Computed values

Task: estimate the r2SCAN result for AuZn<sub>12</sub>Ga<sub>6</sub> [R-3].
Answer: CIELAB lightness L* 90, colour parameter a* 0.00, CIELAB b* (+ yellow, − blue) -1 and chroma in the CIE L*a*b* colour space 2

Q: What does PET-OMAD-S (machine-learned potential) give for Ga6NP4As [R3]?
A: The second-order elastic constant C<sub>44</sub> is 40.32 GPa, the maximum zone-centre vibrational frequency of the computational cell is 488.4 cm⁻¹, the Poisson's ratio from the Hill-averaged bulk and shear moduli is 0.262, the H<sub>V</sub> (empirical estimate) is 7.261 GPa, the longitudinal wave speed c<sub>L</sub> in a polycrystal is 5.646 km/s and the polycrystalline transverse sound velocity is 3.206 km/s.

Task: estimate the PBEsol+DMFT result for MgNi2O3 [C2/m].
Answer: largest local d moment surviving at long times in the paramagnet 1.890 Bohr magnetons and maximum short-time (τ = 0) d-shell moment 1.917 Bohr magnetons

Q: What does r2SCAN give for La<sub>2</sub>Rh<sub>12</sub>Sb<sub>7</sub> [P-3]?
A: The total DOS at the Fermi energy calculated with SOC is 0.75 per eV per atom.